First-principles data

We ran DFT (r2SCAN) on spinel CdRh2O4 (T/K = 600) and found that its frequency below which heat is carried (50%) is 68 cm-1 and its frequency below which heat is carried (90%) is 248 cm-1.
When LiGaSe2 [Pna2_1, no. 33] (T/K = 600) is calculated with DFT (r2SCAN), the frequency below which heat is carried (50%) is 36 cm-1 and the frequency below which heat is carried (90%) is 83 cm-1.
When CdBeTe2 [Cm] (at 600 K) is calculated with r2SCAN+rVV10, the frequency below which heat is carried (50%) is 29 cm-1 and the frequency below which heat is carried (90%) is 88 cm-1.
When AgHfSi2O7 [C2, no. 5] (T/K = 300) is calculated with DFT (r2SCAN), the frequency below which heat is carried (50%) is 76 cm-1 and the frequency below which heat is carried (90%) is 258 cm-1.
We ran r2SCAN+rVV10 on K4HgAs2 [R-3m] (at 300 K) and found that its frequency below which heat is carried (50%) is 26 cm-1 and its frequency below which heat is carried (90%) is 80 cm-1.
We ran DFT (r2SCAN) on CaZn2WN4 [Pmn21] (at 600 K) and found that its frequency below which heat is carried (50%) is 55 cm-1 and its frequency below which heat is carried (90%) is 130 cm-1.
When SrTi4(PO4)6 [R-3, no. 148] (T/K = 300) is calculated with DFT (r2SCAN), the frequency below which heat is carried (50%) is 122 cm-1 and the frequency below which heat is carried (90%) is 389 cm-1.
We ran r2SCAN+rVV10 on Sr2Bi2Te5 [P-3m1, no. 164] (T/K = 300) and found that its frequency below which heat is carried (50%) is 33 cm-1 and its frequency below which heat is carried (90%) is 82 cm-1.
We ran DFT (r2SCAN) on Ba3InRhO6 [R-3c, no. 167] (T/K = 300) and found that its frequency below which heat is carried (50%) is 59 cm-1 and its frequency below which heat is carried (90%) is 173 cm-1.
When Ba3Zr2O7 [I4/mmm] (at 300 K) is calculated with DFT (r2SCAN), the frequency below which heat is carried (50%) is 82 cm-1 and the frequency below which heat is carried (90%) is 296 cm-1.
We ran DFT (r2SCAN) on Ca4O3F2 [C2/m, no. 12] (T/K = 300) and found that its frequency below which heat is carried (50%) is 92 cm-1 and its frequency below which heat is carried (90%) is 225 cm-1.
We ran r2SCAN+rVV10 on NdSe2 [P2_1/c, no. 14] (T/K = 300) and found that its frequency below which heat is carried (50%) is 49 cm-1 and its frequency below which heat is carried (90%) is 119 cm-1.
When LaCr(PO4)2 [P-3] (at 300 K) is calculated with r2SCAN+U, the frequency below which heat is carried (50%) is 116 cm-1 and the frequency below which heat is carried (90%) is 363 cm-1.
We ran DFT (r2SCAN) on La4O4Se2S [Amm2, no. 38] (T/K = 300) and found that its frequency below which heat is carried (50%) is 59 cm-1 and its frequency below which heat is carried (90%) is 313 cm-1.
We ran r2SCAN+rVV10 on AgMg2InSe4 [I-42m, no. 121] (T/K = 300) and found that its frequency below which heat is carried (50%) is 26 cm-1 and its frequency below which heat is carried (90%) is 88 cm-1.
We ran DFT (r2SCAN) on clinopyroxene MgGeO3 (T/K = 300) and found that its frequency below which heat is carried (50%) is 79 cm-1 and its frequency below which heat is carried (90%) is 221 cm-1.
When CsAu3S2 [P-3m1] (at 300 K) is calculated with r2SCAN+rVV10, the frequency below which heat is carried (50%) is 23 cm-1 and the frequency below which heat is carried (90%) is 70 cm-1.
We ran r2SCAN+U on BaMnF5 [P2_12_12_1, no. 19] (T/K = 300) and found that its frequency below which heat is carried (50%) is 43 cm-1 and its frequency below which heat is carried (90%) is 136 cm-1.
When Lu2Si2O7 [P21/c] (at 300 K) is calculated with DFT (r2SCAN), the frequency below which heat is carried (50%) is 52 cm-1 and the frequency below which heat is carried (90%) is 142 cm-1.
When MnAl2Te4 [I-42m, no. 121] (T/K = 600) is calculated with r2SCAN+rVV10, the frequency below which heat is carried (50%) is 37 cm-1 and the frequency below which heat is carried (90%) is 80 cm-1.
We ran DFT (r2SCAN) on Na2Tm2B2TeO10 [P21/c] (at 600 K) and found that its frequency below which heat is carried (50%) is 61 cm-1 and its frequency below which heat is carried (90%) is 275 cm-1.
When SrMnO2I [Cmcm, no. 63] (T/K = 600) is calculated with r2SCAN+U, the frequency below which heat is carried (50%) is 129 cm-1 and the frequency below which heat is carried (90%) is 509 cm-1.
We ran r2SCAN+U on LiNbO3-type FeScO3 (T/K = 600) and found that its frequency below which heat is carried (50%) is 88 cm-1 and its frequency below which heat is carried (90%) is 248 cm-1.
When Ca2MgBiN [P4/mmm, no. 123] (T/K = 300) is calculated with DFT (r2SCAN), the frequency below which heat is carried (50%) is 57 cm-1 and the frequency below which heat is carried (90%) is 254 cm-1.